Compound & Symmetry & Method & Result \\
\hline
Pb$_2$O(CO$_3$) & P2$_1$2$_1$2$_1$ & r2SCAN meta-GGA & hole polaron coupling constant (Froehlich alpha) 7.12; average longitudinal optical (LO) phonon energy 36 meV \\
CaTa2O3(PO4)2 & C2/c & r2SCAN meta-GGA & hole polaron coupling constant (Froehlich alpha) 6.02; average longitudinal optical (LO) phonon energy 79 meV \\
gamma-SeO$_2$ & - & r2SCAN+rVV10 and r2SCAN & hole polaron coupling constant (Froehlich alpha) 4.19; hole polaron stabilization energy 271 meV; average longitudinal optical (LO) phonon energy 60 meV \\
YZrO$_3$ & C2 & r2SCAN meta-GGA & hole polaron coupling constant (Froehlich alpha) 5.23; average longitudinal optical (LO) phonon energy 60 meV \\
LaMgAl$_{11}$O$_{19}$ & P6$_3$mc & r2SCAN meta-GGA & hole polaron coupling constant (Froehlich alpha) 4.98; hole polaron stabilization energy 406 meV; average longitudinal optical (LO) phonon energy 77 meV \\
Zn$_2$SnSiAs$_4$ & I$\bar{4}$2m & r2SCAN meta-GGA & hole polaron coupling constant (Froehlich alpha) 0.117; hole polaron stabilization energy 3.6 meV; effective mass of the hole polaron 0.29 m₀; average longitudinal optical (LO) phonon energy 31 meV \\
BiGa2Se4 & P4/nnc & r2SCAN+rVV10 and r2SCAN & hole polaron coupling constant (Froehlich alpha) 1.48; hole polaron stabilization energy 32 meV; effective mass of the hole polaron 1.1 m₀; average longitudinal optical (LO) phonon energy 21 meV \\
KRe$_2$O$_4$F$_7$ & P2/c & r2SCAN+rVV10 and r2SCAN & hole polaron coupling constant (Froehlich alpha) 9.56; average longitudinal optical (LO) phonon energy 39 meV \\